First-principles data

* CaAu2ZnAl2 [#164]: r2SCAN modulus of elasticity in shear 31.3 GPa, Young's modulus (Y) 82.9 GPa, Poisson coefficient 0.32, density 7.88 g cm⁻³, K 72.2 GPa, universal anisotropy index (5G_V/G_R + K_V/K_R − 6) 0.99
* Tl2ReO3F3 [P3m1]: r2SCAN+rVV10 modulus of elasticity in shear 14 GPa, Young's modulus (Y) 39 GPa
* CsCl-type LaZn [Pm-3m]: r2SCAN modulus of elasticity in shear 27.3 GPa, Young's modulus (Y) 69.2 GPa, Poisson coefficient 0.27, density 6.42 g cm⁻³, K 49.6 GPa, universal anisotropy index (5G_V/G_R + K_V/K_R − 6) 0.74
* Pb2MgCdTe2O12 [#147]: r2SCAN+rVV10 modulus of elasticity in shear 53 GPa, Young's modulus (Y) 138 GPa
* Ni8GaGe2 [#71]: r2SCAN modulus of elasticity in shear 73.2 GPa, Young's modulus (Y) 195 GPa, Poisson coefficient 0.33, density 8.93 g cm⁻³, K 189 GPa, universal anisotropy index (5G_V/G_R + K_V/K_R − 6) 0.96
* Ba3Mn2WO9 [#164]: r2SCAN+U modulus of elasticity in shear 75.6 GPa, Young's modulus (Y) 193 GPa, Poisson coefficient 0.28, density 7.14 g cm⁻³, K 143 GPa, universal anisotropy index (5G_V/G_R + K_V/K_R − 6) 0.74
* C17H14CuN3S [P-1]: r2SCAN+rVV10 modulus of elasticity in shear 6.9 GPa, Young's modulus (Y) 18.0 GPa, Poisson coefficient 0.30, density 1.69 g cm⁻³, K 13.0 GPa, universal anisotropy index (5G_V/G_R + K_V/K_R − 6) 1.8
* Ce2O2Te [I4/mmm]: r2SCAN modulus of elasticity in shear 36.0 GPa, Young's modulus (Y) 92.4 GPa, Poisson coefficient 0.28, density 6.77 g cm⁻³, K 69.6 GPa, universal anisotropy index (5G_V/G_R + K_V/K_R − 6) 1.1
* L12 TaIr3 [Pm-3m]: r2SCAN modulus of elasticity in shear 230 GPa, Young's modulus (Y) 567 GPa, Poisson coefficient 0.23, density 21.2 g cm⁻³, K 351 GPa, universal anisotropy index (5G_V/G_R + K_V/K_R − 6) 0.25; vs observed: density = 20.6 g/cm³ (approximate)
* MgCoIn [P42/mmc]: r2SCAN modulus of elasticity in shear 50 GPa, Young's modulus (Y) 123 GPa
* Ti5TaC6 [#12]: r2SCAN modulus of elasticity in shear 209 GPa, Young's modulus (Y) 501 GPa, Poisson coefficient 0.20, density 6.61 g cm⁻³, K 276 GPa, universal anisotropy index (5G_V/G_R + K_V/K_R − 6) 0.00
* Ca2LaRuO6 [#7]: r2SCAN modulus of elasticity in shear 62.6 GPa, Young's modulus (Y) 164 GPa, Poisson coefficient 0.31, density 5.22 g cm⁻³, K 141 GPa, universal anisotropy index (5G_V/G_R + K_V/K_R − 6) 0.32
* La2RuCu [#38]: r2SCAN modulus of elasticity in shear 12.2 GPa, Young's modulus (Y) 34.2 GPa, Poisson coefficient 0.40, density 7.72 g cm⁻³, K 54.6 GPa, universal anisotropy index (5G_V/G_R + K_V/K_R − 6) 2.4
* Li2TeCl6 [#162]: r2SCAN+rVV10 modulus of elasticity in shear 10.0 GPa, Young's modulus (Y) 25.2 GPa, Poisson coefficient 0.25, density 2.84 g cm⁻³, K 15.7 GPa, universal anisotropy index (5G_V/G_R + K_V/K_R − 6) 2.2
* Sr2Ca3Ga5Si5 [#187]: r2SCAN modulus of elasticity in shear 44.3 GPa, Young's modulus (Y) 107 GPa, Poisson coefficient 0.20, density 3.87 g cm⁻³, K 55.5 GPa, universal anisotropy index (5G_V/G_R + K_V/K_R − 6) 0.35
* Ni4Ga3Si [#146]: r2SCAN modulus of elasticity in shear 81.4 GPa, Young's modulus (Y) 211 GPa, Poisson coefficient 0.30, density 8.22 g cm⁻³, K 173 GPa, universal anisotropy index (5G_V/G_R + K_V/K_R − 6) 0.08
* Sc3TiN3 [#8]: PBEsol modulus of elasticity in shear 126 GPa, Young's modulus (Y) 304 GPa
* TbFe2Al [#164]: r2SCAN modulus of elasticity in shear 51 GPa, Young's modulus (Y) 129 GPa
* Sr2FeF6 [#14]: r2SCAN+U modulus of elasticity in shear 21.5 GPa, Young's modulus (Y) 55.6 GPa, Poisson coefficient 0.29, density 4.24 g cm⁻³, K 39.2 GPa, universal anisotropy index (5G_V/G_R + K_V/K_R − 6) 1.2
* TiIr2 [C2/m]: r2SCAN modulus of elasticity in shear 158 GPa, Young's modulus (Y) 400 GPa, Poisson coefficient 0.27, density 16.5 g cm⁻³, K 287 GPa, universal anisotropy index (5G_V/G_R + K_V/K_R − 6) 0.43
* Mg3CrAu12 [#123]: r2SCAN modulus of elasticity in shear 27.0 GPa, Young's modulus (Y) 75.6 GPa, Poisson coefficient 0.40, density 15 g cm⁻³, K 129 GPa, universal anisotropy index (5G_V/G_R + K_V/K_R − 6) 0.48
* BiTeSe [#12]: r2SCAN+rVV10 modulus of elasticity in shear 14.3 GPa, Young's modulus (Y) 37.1 GPa, Poisson coefficient 0.30, density 7.41 g cm⁻³, K 30.2 GPa, universal anisotropy index (5G_V/G_R + K_V/K_R − 6) 3.1
* ZrNi4Sb [#216]: r2SCAN modulus of elasticity in shear 59.5 GPa, Young's modulus (Y) 161 GPa, Poisson coefficient 0.35, density 9.12 g cm⁻³, K 178 GPa, universal anisotropy index (5G_V/G_R + K_V/K_R − 6) 0.49
* TiWRh6 [#187]: r2SCAN modulus of elasticity in shear 143 GPa, Young's modulus (Y) 366 GPa, Poisson coefficient 0.28, density 12.6 g cm⁻³, K 283 GPa, universal anisotropy index (5G_V/G_R + K_V/K_R − 6) 0.13